Simulation summary

Compound	Symmetry	Theory	Result
triclinic C13H12N4O9S	P-1	r²SCAN+rVV10	unit-cell volume 739.4 Å³; number of formula units Z 2
AuSn11O24	P2/m	r2SCAN	unit cell volume 435.6 Å³; number of formula units Z 1
orthorhombic Zn3CdS4	Amm2	SevenNet-0 (machine-learned potential)	unit cell volume 346.2 Å³; number of formula units Z 2
orthorhombic WMg	Cmmm	SCAN	unit cell volume (Z = 2) 65.71 Å³
tetragonal Sc3CuN2S2	P-4m2	r2SCAN	cell volume (Z = 1) 134.6 Å³
Li4Si2TeSe4S	Cm	PET-OMat-S+D3(BJ) (machine-learned potential)	volume of the unit cell 536.9 Å³; number of atoms in the cell 24
trigonal Ga2In2NSb3	P3m1	PET-OMAD-S (machine-learned potential)	unit cell volume 210.6 Å³; number of atoms in the cell 8
ilmenite-type TiMgO3	-	r²SCAN+rVV10	cell volume (hexagonal axes, 30 atoms) 304.8 Å³; volume per atom 10.16 Å³
monoclinic MnCuSbO6	C2/m	r2SCAN	unit cell volume (36 atoms) 366.5 Å³
hexagonal AlNbTa2B8	P6/mmm	r2SCAN	cell volume 108.2 Å³; number of atoms in the cell 12; volume per atom 9.020 Å³
orthorhombic Ti6Nb2Si7Ge	Pmmm	r2SCAN	cell volume 240.2 Å³; number of formula units Z 1; volume per atom 15.02 Å³
tetragonal NiAgBaP2	I-4m2	LDA	unit cell volume 188.5 Å³; number of formula units Z 2
YNi2B2C	I4/mmm	MACE-MPA-0 (machine-learned potential)	unit cell volume 130.1 Å³; number of atoms in the cell 12
triclinic NiBi2SiS6	P-1	r²SCAN+rVV10	volume of the unit cell 454.2 Å³; number of formula units Z 2
monoclinic Nb3CN2	C2/m	PET-MAD-S 1.6 (machine-learned potential)	cell volume (24 atoms) 264.0 Å³
tetragonal Sc8ZnMg3Se16	P-4m2	r²SCAN+rVV10	unit-cell volume 681.8 Å³; number of formula units Z 1
Cu2ZnSiSe4	I-4	r²SCAN+rVV10	unit cell volume 333.6 Å³; number of formula units Z 2
trigonal Os12W2CrNb	P3m1	r2SCAN	cell volume (Z = 1) 229.7 Å³
La2Al3I15	R32	r2SCAN	unit cell volume (hexagonal axes) 4244 Å³; number of formula units Z 3
Sr2Ni3	P-3m1	PBEsol	volume of the unit cell (5 atoms) 121.2 Å³
scheelite ZrGeO4	-	r2SCAN	cell volume V 251.5 Å³; number of atoms in the cell 24
Zn15Hf16RuO48	P1	HSE06	volume of the conventional unit cell 934.4 Å³; number of formula units Z 1; volume per atom 11.68 Å³
RbTlS	Pnma	r²SCAN+rVV10	unit cell volume 387.0 Å³; number of atoms in the cell 12
tetragonal GaCo5	P4/mmm	r2SCAN	cell volume V 136.1 Å³; number of formula units Z 2